DFT results

Task: estimate the r2SCAN+rVV10 with HSE06 band edges result for O_N in C17H16N2 [P-1] (2i Wyckoff site with reduced coordinates (0.17, 0.87, 0.19)).
Answer: (0/+1) donor level above the valence band 0.92 eV, (0/+1) donor level below the conduction band 2.66 eV, (-1/0) acceptor level above the valence band 3.33 eV and (-1/0) acceptor level below the conduction band 0.25 eV

Task: estimate the r2SCAN+U shifted to the HSE06 gap result for PbCoPuO6 [P-31c].
Answer: theoretical excess of the optical onset over the energy gap 0.08 eV, direct absorption onset at α = 10 μm⁻¹ 2.56 eV, 589 nm absorption coefficient due to k-conserving transitions 0.00 per μm and η_max of an ideal 0.5 μm thick solar cell (direct transitions only) 14.5 %

Task: estimate the r²SCAN result for CsB3O5 [P212121].
Answer: √⟨u_a²⟩ of O at 298 K 0.135 Å, O rms displacement from equilibrium along b, ⟨u_b²⟩^(1/2), at 298 K 0.088 Å and 298 K rms displacement ⟨u_c²⟩^(1/2) of oxygen atoms 0.137 Å

Task: estimate the r²SCAN result for ordered Mg0.5Zn0.5S [Pmc21].
Answer: hole mass along the a-axis 1.5 m₀, hole effective mass along c 1.6 m₀ and hole effective mass along [010] 2.0 m₀

Task: estimate the HSE result for the (100) surface of CuClI [P-1] (8.1 Å film) (remark: doubtful: it includes the strain energy of another functional's geometry).
Answer: specific surface energy 0.24 J m⁻²

Task: estimate the r2SCAN+rVV10 result for WS2 [P-6m2].
Answer: nearest-neighbour bond length d(W–S) 2.41 Å

Task: estimate the r²SCAN result for ScNiC [P42/mmc].
Answer: interband ε2 at 0.5 eV 19, interband ε2 at 0.75 eV 23, interband ε2 at 1 eV 14, interband ε2 at 1.25 eV 20, interband ε2 at 1.5 eV 17 and interband ε2 at 2 eV 13

Task: estimate the r2SCAN + spin-orbit coupling result for YWN3 [P21/m].
Answer: Seebeck coefficient α (undoped, direction of maximum σ, T = 900 K) -414 μV/K, Seebeck coefficient S of the undoped material at 900 K along the axis of second-highest conductivity -137 μV/K and S (undoped, third-best conducting axis, 900 K) -158 μV/K

Task: estimate the r2SCAN+rVV10 result for CuSbS2(001) with a LiBr(100) overlayer.
Answer: work per unit area to separate the interface into two free surfaces 0.306 J m⁻², shortest interfacial contact distance 2.68 Å and interfacial dipole shift 0.0995 eV

Task: estimate the r²SCAN result for Sc6AgTe2 [Pnma].
Answer: number of electrons in occupied 3d states per Sc atom 1.9, Sc 3d-band center vs. EF (occupied states) -1.36 eV, number of electrons in occupied 4d states per Ag atom 9.7, Ag 4d-band center vs. EF (occupied states) -5.47 eV, number of electrons in occupied 5s states per Te atom 1.7 and Te 5s-band center vs. EF (occupied states) -12.62 eV

Task: estimate the r2SCAN+rVV10 result for La5ZnI4 [I4/m].
Answer: bulk modulus 47 GPa

Task: estimate the HSE06 + spin-orbit coupling result for electrons in Li3AuS2 [Ibam].
Answer: 600 K Seebeck coefficient when doped to 1e+18 carriers per cubic centimeter -528 μV/K, 600 K Seebeck coefficient when doped to 1e+19 carriers per cubic centimeter -331 μV/K, 600 K Seebeck coefficient when doped to 1e+20 carriers per cubic centimeter -151 μV/K and 600 K Seebeck coefficient when doped to 1e+21 carriers per cubic centimeter -32 μV/K

Task: estimate the GGA-PBEsol result for V_Mn^0 (next to 2 Fe and 10 Mn) in Mn7Fe [Fm-3m] (supercell of 32 atoms) (remark: doubtful).
Answer: mean radial displacement of the defect's first coordination shell (positive outward) -0.051 Å and max. displacement of host atoms 0.084 Å

Task: estimate the BLYP result for CsGeI3 [R3m] (remark: it relaxed far from the starting structure).
Answer: theoretical band gap 2.06 eV
Experiment gives CsGeI3 (R3m) a band gap of 1.6 eV.

Q: What does r2SCAN+SOC give for Pb_Ge in SrRh2SiGe [I4mm] (1-in-5 replacement)?
A: The DOS within ~0.4 eV of EF is 0.322 states/eV per atom.

Q: What does a calculation of effective masses (r2SCAN on HSE06's structure, without spin-orbit coupling) give for ordered Ga0.5Al0.5N [Pmc21]?
A: The VB1–VB2 splitting at the VBM is 0.02 eV.

Q: What does r²SCAN give for Be3Zn3S5Se [P3m1] ((0001) biaxial strain, ε = -1%)?
A: The volume is 17.2 Å3/atom.

Q: What does r²SCAN give for Sr4Zn3Ga [Pmm2]?
A: The DOS within ~0.4 eV of EF is 0.760 states/eV per atom.

Q: What does PET-MAD-S 1.6 (machine-learned potential) give for Ta3In [P4/mmm] (+2.4% (100) biaxial strain, out-of-plane dimension fixed)?
A: The lowest zone-centre optic mode frequency (negative when imaginary) is 100.3 cm⁻¹.

Task: estimate the r²SCAN result for La2Ni8RhAl [Cmmm].
Answer: DOS at the Fermi level 0.70 per eV per atom

Task: estimate the r²SCAN result for ScAu2Al [Fm-3m].
Answer: enthalpy of formation -0.73 eV/atom

Q: What does r²SCAN give for TiTaCr4 [F-43m]?
A: The electronic density of states N(EF) with SO coupling is 0.54 per eV per atom and the cohesive energy per atom with spin-orbit coupling (SOC) is 4.31 eV/atom.

Task: estimate the r²SCAN result for a (110)-cut slab of ZrTe (approximately 10 Å thick, with S on the outermost Te sites).
Answer: WF 3.54 eV

Q: What does r²SCAN give for Sr2Zn5In [Cmcm]?
A: The resistivity × MFP, worst axis is 35.9 ×10⁻¹⁶ Ω m².

Task: estimate the r²SCAN result for La3BiO4Cl4 [Amm2].
Answer: Vzz(Bi) 17.0 ×10²¹ V/m², asymmetry parameter η of the Bi EFG tensor 0.98, Bi quadrupolar coupling magnitude 173 MHz and highest Bi NQR frequency 26.5 MHz

Q: What does r2SCAN+rVV10 give for PuH2Br [R-3m]?
A: The volume is 16.6 Å3/atom.

Task: estimate the r²SCAN result for LiMnAu2 [Fm-3m].
Answer: DOS within ~0.2 eV of EF 0.379 states/eV per atom, mean Fermi velocity ⟨vF⟩ 9.170 10⁵ m/s, near-EF spin polarization -27.65 % and largest local magnetic moment (spin contribution) 4.213 μB

Task: estimate the r2SCAN+rVV10 result for BaOs2F12 [P-1].
Answer: average Bader charge of Ba 1.79 e, average Bader charge of Os 2.75 e and average Bader charge of F -0.61 e

Q: What does r²SCAN give for V_W^0 (next to 8 W) in ordered W0.75Mo0.25 [Fm-3m] (supercell of 32 atoms) (remark: doubtful)?
A: The DOS within ~0.4 eV of EF is 0.423 states/eV per atom.

Q: What does r²SCAN give for Ba3PuZr2O9 [P-3m1]?
A: The theoretical band gap is 1.33 eV.

Q: What does r²SCAN give for Mg2Pd6Au [P42/mnm]?
A: The theoretical band gap in the presence of spin-orbit coupling is 0.00 eV.

Q: What does r²SCAN give for CrB-type YGe (spin-orbit: if heavy)?
A: The logarithmic average phonon frequency ω_log in r2SCAN, including any spin-orbit correction is 16.2 meV and the λ × mean-squared phonon energy from r2SCAN (SOC correction included, if any) is 102 meV².